With r²SCAN+rVV10, we obtain for C12H7CuF5N [No. 2] a me* at 11° from b of 1.7 m_0, an effective electron mass at 16° to the [10−1] direction of 3.3 m_0 and an effective electron mass at 31° to the [101] direction of 8.3 m_0.
With r²SCAN with HSE06 band edges, we obtain for AlSb(110) with a Sc3Si5 overlayer (remark: this method failed a lab check: a barrier's change between two contacts on one III–V crystal; this method failed a lab check: a barrier's change between two nitrides or other such compounds on Si or Ge) an electron barrier height of 0.737 eV and a hole barrier height of 0.835 eV.
Calculations on Cr1 Fe2 Pt1 [No. 139] with DFT (r2SCAN) yield a Vzz at the Cr nucleus of 0.62 ×10²¹ V/m², a η of the EFG at Cr of 0.00, a magnitude of CQ(Cr) of 2.24 MHz, a highest pure quadrupole resonance frequency of chromium of 1.12 MHz, a Vzz at the Fe nucleus of 3.74 ×10²¹ V/m² and a η of the EFG at Fe of 0.00.
Calculations on Hg vacancy in HgZnSe2 [I-42d] (in the growth that favours it most) with r²SCAN+rVV10 with HSE06 band edges yield a formation energy (charge +2, Fermi level at VBM) of 1.53 eV, a formation energy (charge +1, Fermi level at VBM) of 2.46 eV, a formation energy (charge 0, Fermi level at VBM) of 1.77 eV, a formation energy (charge -1, Fermi level at VBM) of 2.04 eV and a formation energy (charge -2, Fermi level at VBM) of 2.38 eV.
With PET-OMat-S (machine-learned potential), we obtain for Gd3 In1 Mg2 [No. 65] a ΔHf of -0.26 eV/atom.
With r²SCAN+rVV10, we obtain for Fm-3m TbAs(100) on P-43m Cu3NbSe4(100) a minimum interfacial distance of 2.54 Å.
With DFT (r2SCAN), we obtain for La3Rh3Si2 [Pnma] an average net Bader charge per La atom of 1.39 e, an average net Bader charge per Rh atom of -1.33 e and an average net Bader charge per Si atom of -0.09 e.
With r²SCAN+rVV10 with HSE06 band edges, we obtain for Te vacancy in Ga2Te3 [Cc] (site 4a at 0.13 0.42 0.36) a zero-phonon line energy E_ZPL for capture of a hole by the defect with charge -1 of 0.91 eV, a reorganisation energy λ for hole capture by a centre of charge -1 of 0.29 eV, an average vibrational quantum for hole capture by a center of charge -1 of 12 meV, a lower bound to the Huang-Rhys S factor for hole capture at a centre in charge state -1 of 23.8, a classical nonradiative hole-trapping barrier (defect charge -1 before capture) of 0.34 eV and a PL band maximum ħω_max for radiative capture of a VBM hole in charge state -1 of 0.62 eV.